With SevenNet-l3i5 (machine-learned potential), we obtain for UPd2Si2 (I4/mmm) a volume of the conventional unit cell of 170.6 Å³ and a number of formula units Z of 2.
Calculations on PtTeS (P3m1) with rev-vdW-DF2 yield a volume of the conventional unit cell (3 atoms) of 64.67 Å³.
With rev-vdW-DF2, we obtain for NbPtS2Se2 (Cm) a volume of the conventional unit cell (Z = 2) of 245.0 Å³.
With PET-MAD-S 1.6 (machine-learned potential), we obtain for NaF5 (I41/amd) a volume of the conventional unit cell (Z = 4) of 323.9 Å³ and a volume per atom of 13.50 Å³.
Calculations on Ba2SrIn2As2P2 (Cm) with PBEsol yield a volume of the conventional unit cell of 507.2 Å³, a number of atoms in the cell of 18 and a volume per atom of 28.18 Å³.
Calculations on SrY2ZnO5 (P63/mmc) with r2SCAN yield a volume of the conventional unit cell of 288.0 Å³ and a number of atoms in the cell of 18.
Calculations on Ba2ZrGeO6 (Fm-3m) with rigid-ion Morse (force field) yield a volume of the conventional unit cell (Z = 4) of 529.5 Å³.
Calculations on Y4Hf3Ge3O18 (Cm) with r2SCAN yield a volume of the conventional unit cell of 697.3 Å³ and a number of atoms in the cell of 56.